Computed values

Task: estimate the AK13 result for Na₂K₂SSe (No. 99).
Answer: direction-averaged optical dielectric constant 2.759, energy at which optical absorption first reaches 10 per micrometre 6.548 eV, optical reflectivity at a wavelength of 589 nm 6.113 %, refractive index n (λ = 589 nm) 1.657, imaginary part of the refractive index at 589 nm 0.000 and refractive index n (λ = 193 nm) 2.327

Task: estimate the r²SCAN result for AuP2O6 (C2/c).
Answer: electron effective mass for density of states calculations 20 mₑ, CB effective density of states at 300 K 2.2e+21 cm⁻³, energy difference from the first conduction band to the next with the same spin 1.93 eV, m_h* 11 mₑ, hole DOS mass m_dh 7.8 mₑ and 300 K effective density of valence-band states N_V 5.5e+20 cm⁻³

Q: What does r2SCAN+rVV10 give for AmFr₂Cl₆ (No. 139)?
A: The magnetisation μ_0M is 0.20 T.

Task: estimate the r²SCAN result for Sc6MgNi5 (Cmmm).
Answer: Drude plasma frequency 4.43 eV, Fermi-surface rms average of v_F 4.35 ×10⁵ m/s, electrical resistivity times electron MFP 11.3 ×10⁻¹⁶ Ω m², lowest Drude plasma frequency 4.33 eV, largest principal plasma frequency 4.58 eV and resistivity scaling figure of merit ρλ for the best axis 10.9 ×10⁻¹⁶ Ω m²

Task: estimate the r²SCAN result for Ga₅IrSc₂ (No. 139).
Answer: number of electrons in occupied 4p states per Ga atom 2.1 and occupied Ga 4p band centre relative to E_F -3.84 eV

Task: estimate the GGA-PBEsol result for Sn₃S₂BrCl (No. 8) (remark: doubtful).
Answer: direction-averaged optical dielectric constant 9.462 and directionally averaged long-wavelength refractive index 3.076

Task: estimate the r²SCAN result for MgY₃La₃S₈ (No. 166).
Answer: average Bader volume per La atom 22.4 Å^3, average Bader volume per Y atom 15.1 Å^3, average Bader volume per Mg atom 5.9 Å^3 and average Bader volume per S atom 30.4 Å^3

Q: What does GGA-PBEsol give for MoHfGe (No. 62)?
A: The cell volume per atom is 16.8 Å³/atom.

Task: estimate the r2SCAN+rVV10 result for Sr₁₁P₁₀ (No. 71).
Answer: cell volume per atom 26.4 Å³/atom

Task: estimate the GGA-PBEsol result for Al₃B₂As₄Sb (No. 160).
Answer: wavenumber of the lowest-lying optical phonon at the Brillouin zone centre (negative if imaginary) 33.69 cm⁻¹

Task: estimate the r2SCAN+rVV10 result for SmPm₂Rb₃S₆ (No. 12) (remark: 4f levels left out).
Answer: E_above_hull 0.0 meV/atom and mass density 4.32 g/cm³

Q: What does HSE give for CaK₃HP₂O₈ (No. 12)?
A: The theoretical electronic band gap is 6.91 eV.

Q: What does r2SCAN+rVV10 with HSE06 band edges give for phosphorus-site carbon (C_P) in In₅Ba₂P₅ (No. 62) (site 4c at 0.3 0.25 0.12)?
A: The charge-state transition level (0/−) referenced to the VBM is 0.03 eV and the charge-state transition level (0/−) under the CBM is 0.83 eV.

Task: estimate the r²SCAN result for Re₂RbCsO₈ (No. 166).
Answer: CBM effective mass 5.50 mₑ

Q: What does r2SCAN+rVV10 give for glassy Hf0.38La0.33Si0.29O1.835 (remark: a learned potential made the glass)?
A: The constant-volume specific heat (harmonic approximation, 100 K) is 0.153 J/g·K, the constant-volume specific heat (harmonic approximation, 150 K) is 0.221 J/g·K, the constant-volume specific heat (harmonic approximation, 200 K) is 0.273 J/g·K, the constant-volume specific heat (harmonic approximation, 250 K) is 0.313 J/g·K, the constant-volume specific heat (harmonic approximation, 300 K) is 0.343 J/g·K and the constant-volume specific heat (harmonic approximation, 400 K) is 0.384 J/g·K.

Task: estimate the r2SCAN+rVV10 result for AuNa₅Sb₂ (No. 166).
Answer: number of electrons in occupied 5d states per Au atom 9.8, occupied Au 5d band centre relative to the VBM -4.33 eV, number of electrons in occupied 5s states per Sb atom 1.7, occupied Sb 5s band centre relative to the VBM -8.78 eV, number of electrons in occupied 5p states per Sb atom 4.5 and occupied Sb 5p band centre relative to the VBM -1.61 eV

Task: estimate the r2SCAN+rVV10 result for PaNaCl₁₄ (No. 1).
Answer: EFG V_zz (Na) -0.71 ×10²¹ V/m², Na quadrupolar asymmetry parameter η_Q 0.45, Na NQCC (absolute value) 1.77 MHz, position of the highest-frequency peak in the sodium NQR spectrum 0.917 MHz, EFG V_zz (Pa) -4.41 ×10²¹ V/m² and Pa quadrupolar asymmetry parameter η_Q 0.57

Task: estimate the r2SCAN+rVV10 shifted to the HSE06 gap result for C₁₆H₁₇IO₃ (No. 2).
Answer: refractive index at 589 nm in a direction 50° from the a axis 1.63, index of refraction at 589 nm along a principal axis tilted 43° from b 1.78 and n at 589 nm along the indicatrix axis 27° from the crystallographic c axis 1.87

Task: estimate the r²SCAN result for MgScZnNi (F-43m).
Answer: mass density 5.011 g/cm³, mean distance to the closest neighbouring atom 2.750 Å, a-axis lattice constant 6.352 Å and mean Zn-site bond distance (CN = 8) 2.750 Å

Task: estimate the r2SCAN+rVV10 result for LaCeAg2Sb4 (P4mm).
Answer: cell volume per atom 25.9 Å³/atom

Q: What does r²SCAN give for Ti5NbSn2 (I4/mmm)?
A: The magnetic moment per atom is 0.30 μB/atom.

Task: estimate the r2SCAN shifted to the HSE06 gap result for Au₂LaO₄ (No. 88).
Answer: static refractive index n(0) 2.51, high-frequency dielectric constant 6.29, refractive index n (λ = 589 nm) 2.63, long-wavelength birefringence 0.159, refractive-index anisotropy at 589 nm 0.761 and direct absorption onset at α = 1 μm⁻¹ 1.91 eV

Q: What does vdW-DF-cx give for PdTlRbI₄ (No. 47)?
A: The magnetic moment per atom is 0.00 μB/atom.

Task: estimate the r2SCAN+rVV10 result for PdCeNaSe₃ (No. 11).
Answer: perceptual lightness L* 60, a* value 1, b* (CIELAB color) 4 and metric chroma C*_ab 4